compound, space group, system, method, remark, result
CuAlGeTe4, I-4, absolute temperature 300 K, r²SCAN+rVV10, -, phonon frequency below which 50% of the heat is carried for a grain size of 100 nm 43 cm^-1; phonon frequency below which 90% of the heat is carried for a grain size of 100 nm 74 cm^-1
BaY4Au5, P4/mmm, -, DFT-r2SCAN, -, E_form -0.9 eV atom⁻¹
12R-PbI2, R-3m, -, r²SCAN+rVV10, -, me* in the ab plane 0.28 m_e; me*[001] 2.2 m_e
CrRuO4, I4_1md, -, r²SCAN+U, -, number of electrons in occupied 3d states per Cr atom 4.0; Cr 3d-band center vs. EF (occupied states) -3.10 eV; number of electrons in occupied 4d states per Ru atom 5.6; Ru 4d-band center vs. EF (occupied states) -4.50 eV; number of electrons in occupied 2p states per O atom 4.9; O 2p-band center vs. EF (occupied states) -4.26 eV
BaSn3Te4, Cmmm, valence-band holes, HSE06+SOC, -, Seebeck coefficient at 600 K and a carrier concentration of 1e+18 cm⁻³ 411 μV K⁻¹; Seebeck coefficient at 600 K and a carrier concentration of 1e+19 cm⁻³ 259 μV K⁻¹; Seebeck coefficient at 600 K and a carrier concentration of 1e+20 cm⁻³ 180 μV K⁻¹; Seebeck coefficient at 600 K and a carrier concentration of 1e+21 cm⁻³ 87 μV K⁻¹
Zr9W4Ni, P63/mmc, -, DFT-r2SCAN, -, Bader volume averaged over Zr sites 18.4 Å3; Bader volume averaged over W sites 24.0 Å3; Bader volume averaged over Ni sites 22.8 Å3
IrAsTe, P213, start: r²SCAN, GW (G0W0@r²SCAN), -, calculated energy band gap 1.3 eV
4H-silicon carbide, P6_3mc, K_i defect, r²SCAN with HSE06 band edges, further charges may be stable, number of unpaired electrons (q = +1) 0.00; number of unpaired electrons (q = 0) 1
Pd0.25Pt0.75S, P4_2/m, configurationally random alloy, DFT-r2SCAN, -, volume 17 Å³/atom
Ba2MgNbO6, Fm-3m, -, DFT-r2SCAN, -, volume-normalised absorption cross-section of a small spherical particle in water over 400–700 nm 0.71 μm²/μm³; volume-normalised absorption cross-section of a small spherical particle in water over 700–1350 nm 8.9 μm²/μm³
BaCrSe3, Pm-3m, fixed BaMoSe3 cell, DFT-PBEsol, -, density of electronic states g(E) within roughly 0.2 eV on either side of the Fermi level 1.056 states/eV per atom; spin polarization ratio near the Fermi energy 70.14 %; VRH shear modulus G 8.82 GPa; Hill-averaged Young's modulus 25.05 GPa; C11 57.21 GPa; C12 48.94 GPa
Zr8N7, C2/m, "neutral V_N defect, at the N-rich extreme", DFT-r2SCAN, -, formation energy E_f 3.7 eV
Nd3MnBi5, P6_3/mcm, -, r²SCAN+rVV10, -, bulk modulus B 60 GPa
germanium (Ge), -, Zr_Ge defect, r²SCAN with HSE06 band edges, further charges may be stable, number of unpaired electrons (q = 0) 0.00; number of unpaired electrons (q = -1) 1
YAm6O12, R-3, -, DFT-r2SCAN, -, Bader volume averaged over Y sites 12.7 Å3; Bader volume averaged over Am sites 16.9 Å3; Bader volume averaged over O sites 13.8 Å3
Ca2GaSbSe5, Cmc2_1, -, r²SCAN+rVV10, -, VB1–VB2 splitting 0.33 eV